Calculations on Rb2CaCrCl6 in I4/mmm with r²SCAN+U+rVV10 yield a conduction-band effective mass parallel to the ab plane of 1.5 m_0.
With r²SCAN, we obtain for CaPd3F9 in Cc a formation energy relative to the convex hull of 98 meV per atom, a cohesive energy (E_coh) of 3.70 eV/atom and a D_calc of 4.73 g/cm3.
With r²SCAN, we obtain for Ba2Sr2La2Cu6O13 in Fmm2 a mean atomic volume of 14.2 Å3/atom.
Calculations on Li3IrH6 in Pnma with r²SCAN yield a mean atomic volume of 8.5 Å3/atom.
With r²SCAN, we obtain for the Gd4Zr3O12(1-20) surface in P-1 (top layer O, then O and 2 O, from the bulk band edges) a surface electron affinity χ of 1.80 eV.
Calculations on Sc6RhSe2 in P-62m with r²SCAN yield a normalized volume derivative of the magnetic moment, (V/M)(dM/dV) of 1.64 and a bulk modulus of 82.2 GPa.
Calculations on a Ta2AlC(0001) [P63/mmc]/CuAl2(110) [I4/mcm] stack with r²SCAN+rVV10 yield an ideal work of separation (W_sep) of 3.91 J/m2, a smallest cross-interface atomic separation of 2.65 Å and a contact potential difference V_CPD of 0.54 eV.
With a dielectric-dependent hybrid with spin–orbit coupling, we obtain for the BiAlO3–YAlO3 heterointerface (substrate: BiAlO3(001)) (remark: this method failed a lab check: barrier for electrons) an Ec(YAlO3) - Ec(BiAlO3) of 3.465 eV.